{"compound": "HfVB3 (hafnium vanadium boride)", "space_group": "Cmcm", "method": "r²SCAN", "free-carrier plasma energy without interband screening [eV]": 3.37, "minimum Drude plasma frequency over polarization directions [eV]": 3.17, "lowest bulk plasmon energy [eV]": 22.93, "αs (opaque sample) [%]": 44, "visible transmittance T_vis at a film thickness of 10 nm [%]": 24, "width of the hyperbolic region [eV]": 0.00}
{"compound": "TbIrGe2 (terbium iridium germanide)", "space_group": "Immm", "method": "r²SCAN", "free-carrier plasma energy without interband screening [eV]": 3.26, "minimum Drude plasma frequency over polarization directions [eV]": 2.28, "lowest bulk plasmon energy [eV]": 17.62, "αs (opaque sample) [%]": 51, "visible transmittance T_vis at a film thickness of 10 nm [%]": 30, "width of the hyperbolic region [eV]": 0.00}
{"compound": "intermetallic La2Ni2Ag", "space_group": "P4/mbm", "method": "r²SCAN", "free-carrier plasma energy without interband screening [eV]": 3.33, "minimum Drude plasma frequency over polarization directions [eV]": 3.28, "lowest bulk plasmon energy [eV]": 10.97, "negative of the ratio of the real to the imaginary part of the permittivity at 633 nm": 0.32, "αs (opaque sample) [%]": 38, "visible transmittance T_vis at a film thickness of 10 nm [%]": 25}
{"compound": "Y3Zn3Ga2", "space_group": "Cmcm", "method": "r²SCAN", "free-carrier plasma energy without interband screening [eV]": 2.70, "minimum Drude plasma frequency over polarization directions [eV]": 2.11, "lowest bulk plasmon energy [eV]": 13.52, "negative of the ratio of the real to the imaginary part of the permittivity at 633 nm": 0.24, "αs (opaque sample) [%]": 44, "visible transmittance T_vis at a film thickness of 10 nm [%]": 31}
{"compound": "ordered Ta0.5Nb0.5Fe", "space_group": "P4/mmm", "method": "r²SCAN", "free-carrier plasma energy without interband screening [eV]": 5.39, "lowest bulk plasmon energy [eV]": 20.58, "αs (opaque sample) [%]": 41, "visible transmittance T_vis at a film thickness of 10 nm [%]": 19, "width of the hyperbolic region [eV]": 0.00, "average interband ε₂ between 800 and 2500 nm": 31}
{"compound": "La3NiGa5", "space_group": "P-62m", "method": "r²SCAN", "free-carrier plasma energy without interband screening [eV]": 2.41, "lowest bulk plasmon energy [eV]": 13.10, "αs (opaque sample) [%]": 42, "visible transmittance T_vis at a film thickness of 10 nm [%]": 17, "width of the hyperbolic region [eV]": 0.00, "average interband ε₂ between 800 and 2500 nm": 36}
{"compound": "Mg3Zn3In8", "space_group": "Immm", "method": "r²SCAN", "free-carrier plasma energy without interband screening [eV]": 7.18, "minimum Drude plasma frequency over polarization directions [eV]": 6.42, "lowest bulk plasmon energy [eV]": 11.28, "negative of the ratio of the real to the imaginary part of the permittivity at 633 nm": 1.4, "αs (opaque sample) [%]": 15, "visible transmittance T_vis at a film thickness of 10 nm [%]": 14}
{"compound": "Y6GaAl2", "space_group": "Immm", "method": "r²SCAN", "free-carrier plasma energy without interband screening [eV]": 1.21, "minimum Drude plasma frequency over polarization directions [eV]": 1.13, "lowest bulk plasmon energy [eV]": 12.71, "negative of the ratio of the real to the imaginary part of the permittivity at 633 nm": 0.17, "αs (opaque sample) [%]": 44, "visible transmittance T_vis at a film thickness of 10 nm [%]": 30}
{"compound": "K (potassium)", "space_group": "Fm-3m", "method": "r²SCAN", "free-carrier plasma energy without interband screening [eV]": 4.24, "lowest bulk plasmon energy [eV]": 3.78, "negative of the ratio of the real to the imaginary part of the permittivity at 633 nm": 12, "αs (opaque sample) [%]": 8, "visible transmittance T_vis at a film thickness of 10 nm [%]": 94, "average interband ε₂ between 800 and 2500 nm": 0.01, "lab value": "K (Im-3m): plasma energy = 3.84 eV (300 K, extrapolated from infrared, Drude fit from infrared)"}
{"compound": "intermetallic Sc2Pd3Zn4", "space_group": "C2/m", "method": "r²SCAN", "free-carrier plasma energy without interband screening [eV]": 4.36, "minimum Drude plasma frequency over polarization directions [eV]": 3.52, "lowest bulk plasmon energy [eV]": 12.84, "negative of the ratio of the real to the imaginary part of the permittivity at 633 nm": 0.22, "αs (opaque sample) [%]": 41, "visible transmittance T_vis at a film thickness of 10 nm [%]": 28}
{"compound": "Y2CuGe6 (yttrium copper germanide)", "space_group": "Amm2", "method": "r²SCAN", "free-carrier plasma energy without interband screening [eV]": 3.97, "minimum Drude plasma frequency over polarization directions [eV]": 2.87, "lowest bulk plasmon energy [eV]": 15.94, "negative of the ratio of the real to the imaginary part of the permittivity at 633 nm": 0.24, "αs (opaque sample) [%]": 36, "visible transmittance T_vis at a film thickness of 10 nm [%]": 21}
{"compound": "Ba4Bi3MgO12 (barium bismuth magnesium oxide)", "space_group": "Im-3m", "method": "r²SCAN", "free-carrier plasma energy without interband screening [eV]": 2.32, "lowest bulk plasmon energy [eV]": 1.05, "interband absorption onset energy [eV]": 2.30, "above-plasmon transparency window width [eV]": 1.26, "αs (opaque sample) [%]": 80, "visible transmittance T_vis at a film thickness of 10 nm [%]": 85}
{"compound": "intermetallic Sc2Fe3Pt", "space_group": "P63/mmc", "method": "r²SCAN", "free-carrier plasma energy without interband screening [eV]": 3.00, "lowest bulk plasmon energy [eV]": 12.29, "negative of the ratio of the real to the imaginary part of the permittivity at 633 nm": 0.33, "αs (opaque sample) [%]": 39, "visible transmittance T_vis at a film thickness of 10 nm [%]": 27, "width of the hyperbolic region [eV]": 0.00}
{"compound": "Mg2Al3B10 (magnesium aluminum boride)", "space_group": "P6/mmm", "method": "r²SCAN", "free-carrier plasma energy without interband screening [eV]": 6.16, "minimum Drude plasma frequency over polarization directions [eV]": 4.59, "negative of the ratio of the real to the imaginary part of the permittivity at 633 nm": 0.23, "αs (opaque sample) [%]": 38, "visible transmittance T_vis at a film thickness of 10 nm [%]": 48, "width of the hyperbolic region [eV]": 0.10}
{"compound": "intermetallic BaAg", "space_group": "Pm-3m", "method": "r²SCAN", "free-carrier plasma energy without interband screening [eV]": 4.92, "lowest bulk plasmon energy [eV]": 6.65, "αs (opaque sample) [%]": 50, "visible transmittance T_vis at a film thickness of 10 nm [%]": 44, "average interband ε₂ between 800 and 2500 nm": 2.7}
{"compound": "intermetallic MgPd6Sn", "space_group": "P4/mmm", "method": "r²SCAN", "free-carrier plasma energy without interband screening [eV]": 4.64, "negative of the ratio of the real to the imaginary part of the permittivity at 633 nm": 0.30, "αs (opaque sample) [%]": 36, "visible transmittance T_vis at a film thickness of 10 nm [%]": 21, "width of the hyperbolic region [eV]": 0.00, "average interband ε₂ between 800 and 2500 nm": 39}
{"compound": "SrNi6Ge4 (strontium nickel germanide)", "space_group": "P-6m2", "method": "r²SCAN", "free-carrier plasma energy without interband screening [eV]": 3.07, "minimum Drude plasma frequency over polarization directions [eV]": 2.61, "lowest bulk plasmon energy [eV]": 16.55, "negative of the ratio of the real to the imaginary part of the permittivity at 633 nm": 0.17, "αs (opaque sample) [%]": 43, "visible transmittance T_vis at a film thickness of 10 nm [%]": 30}
{"compound": "intermetallic MgHf4Zr5", "space_group": "P4/mmm", "method": "r²SCAN", "free-carrier plasma energy without interband screening [eV]": 4.25, "minimum Drude plasma frequency over polarization directions [eV]": 2.82, "lowest bulk plasmon energy [eV]": 16.35, "negative of the ratio of the real to the imaginary part of the permittivity at 633 nm": 0.30, "αs (opaque sample) [%]": 38, "visible transmittance T_vis at a film thickness of 10 nm [%]": 25}
{"compound": "intermetallic Rh9Ir2Pt", "space_group": "P4/mmm", "method": "r²SCAN", "free-carrier plasma energy without interband screening [eV]": 7.89, "minimum Drude plasma frequency over polarization directions [eV]": 7.14, "lowest bulk plasmon energy [eV]": 9.05, "negative of the ratio of the real to the imaginary part of the permittivity at 633 nm": 1.1, "αs (opaque sample) [%]": 17, "visible transmittance T_vis at a film thickness of 10 nm [%]": 10}
{"compound": "intermetallic Mg3Au2Ga4", "space_group": "C2/m", "method": "r²SCAN", "free-carrier plasma energy without interband screening [eV]": 5.87, "minimum Drude plasma frequency over polarization directions [eV]": 5.41, "lowest bulk plasmon energy [eV]": 13.15, "negative of the ratio of the real to the imaginary part of the permittivity at 633 nm": 0.35, "αs (opaque sample) [%]": 29, "visible transmittance T_vis at a film thickness of 10 nm [%]": 15}
{"compound": "YPd7P2 (yttrium palladium phosphide)", "space_group": "I4/mmm", "method": "r²SCAN", "free-carrier plasma energy without interband screening [eV]": 4.04, "minimum Drude plasma frequency over polarization directions [eV]": 3.32, "αs (opaque sample) [%]": 47, "visible transmittance T_vis at a film thickness of 10 nm [%]": 22, "width of the hyperbolic region [eV]": 0.00, "average interband ε₂ between 800 and 2500 nm": 18}
{"compound": "Mg2Rh5PdB2 (magnesium rhodium palladium boride)", "space_group": "P4/mbm", "method": "r²SCAN", "free-carrier plasma energy without interband screening [eV]": 4.44, "minimum Drude plasma frequency over polarization directions [eV]": 2.42, "lowest bulk plasmon energy [eV]": 15.78, "negative of the ratio of the real to the imaginary part of the permittivity at 633 nm": 0.26, "αs (opaque sample) [%]": 37, "visible transmittance T_vis at a film thickness of 10 nm [%]": 22}
{"compound": "intermetallic SrPt3Sn2", "space_group": "P6/mmm", "method": "r²SCAN", "free-carrier plasma energy without interband screening [eV]": 5.47, "minimum Drude plasma frequency over polarization directions [eV]": 3.90, "lowest bulk plasmon energy [eV]": 13.44, "negative of the ratio of the real to the imaginary part of the permittivity at 633 nm": 0.55, "αs (opaque sample) [%]": 40, "visible transmittance T_vis at a film thickness of 10 nm [%]": 40}
{"compound": "LaCu2AlSi (lanthanum copper aluminum silicide)", "space_group": "P4/nmm", "method": "r²SCAN", "free-carrier plasma energy without interband screening [eV]": 4.94, "minimum Drude plasma frequency over polarization directions [eV]": 4.63, "lowest bulk plasmon energy [eV]": 14.45, "αs (opaque sample) [%]": 43, "visible transmittance T_vis at a film thickness of 10 nm [%]": 29, "width of the hyperbolic region [eV]": 0.00}
{"compound": "SrAg10In2", "space_group": "Fmmm", "method": "r²SCAN", "free-carrier plasma energy without interband screening [eV]": 5.36, "minimum Drude plasma frequency over polarization directions [eV]": 4.92, "negative of the ratio of the real to the imaginary part of the permittivity at 633 nm": 1.9, "αs (opaque sample) [%]": 19, "visible transmittance T_vis at a film thickness of 10 nm [%]": 35, "width of the hyperbolic region [eV]": 0.00}
{"compound": "intermetallic Co2CuAl3", "space_group": "P4/mmm", "method": "r²SCAN", "free-carrier plasma energy without interband screening [eV]": 4.22, "lowest bulk plasmon energy [eV]": 18.78, "negative of the ratio of the real to the imaginary part of the permittivity at 633 nm": 0.24, "αs (opaque sample) [%]": 43, "visible transmittance T_vis at a film thickness of 10 nm [%]": 35, "average interband ε₂ between 800 and 2500 nm": 36}
{"compound": "intermetallic ScMgPd", "space_group": "I4mm", "method": "r²SCAN", "free-carrier plasma energy without interband screening [eV]": 3.71, "minimum Drude plasma frequency over polarization directions [eV]": 2.23, "lowest bulk plasmon energy [eV]": 12.32, "negative of the ratio of the real to the imaginary part of the permittivity at 633 nm": 0.31, "αs (opaque sample) [%]": 43, "visible transmittance T_vis at a film thickness of 10 nm [%]": 35}
{"compound": "intermetallic Sc3In2", "space_group": "R-3m", "method": "r²SCAN", "free-carrier plasma energy without interband screening [eV]": 3.23, "minimum Drude plasma frequency over polarization directions [eV]": 2.95, "lowest bulk plasmon energy [eV]": 12.98, "αs (opaque sample) [%]": 47, "visible transmittance T_vis at a film thickness of 10 nm [%]": 26, "width of the hyperbolic region [eV]": 0.00}
{"compound": "Sc2Hf3NbN6", "space_group": "C2/m", "method": "r²SCAN", "free-carrier plasma energy without interband screening [eV]": 4.52, "minimum Drude plasma frequency over polarization directions [eV]": 3.29, "lowest bulk plasmon energy [eV]": 3.04, "above-plasmon transparency window width [eV]": 0.00, "negative of the ratio of the real to the imaginary part of the permittivity at 633 nm": 2.3, "αs (opaque sample) [%]": 26}
{"compound": "intermetallic RhPt3Ga", "space_group": "Cmcm", "method": "r²SCAN", "free-carrier plasma energy without interband screening [eV]": 3.88, "minimum Drude plasma frequency over polarization directions [eV]": 1.99, "negative of the ratio of the real to the imaginary part of the permittivity at 633 nm": 0.32, "αs (opaque sample) [%]": 32, "visible transmittance T_vis at a film thickness of 10 nm [%]": 15, "width of the hyperbolic region [eV]": 0.00}
{"compound": "intermetallic Hf6Pd7Ga16", "space_group": "Fm-3m", "method": "r²SCAN", "free-carrier plasma energy without interband screening [eV]": 2.64, "lowest bulk plasmon energy [eV]": 15.59, "αs (opaque sample) [%]": 42, "visible transmittance T_vis at a film thickness of 10 nm [%]": 16, "average interband ε₂ between 800 and 2500 nm": 34}
{"compound": "intermetallic Ni2TaAl", "space_group": "P63/mmc", "method": "r²SCAN", "free-carrier plasma energy without interband screening [eV]": 2.54, "minimum Drude plasma frequency over polarization directions [eV]": 2.18, "lowest bulk plasmon energy [eV]": 16.73, "αs (opaque sample) [%]": 49, "visible transmittance T_vis at a film thickness of 10 nm [%]": 16, "width of the hyperbolic region [eV]": 0.00}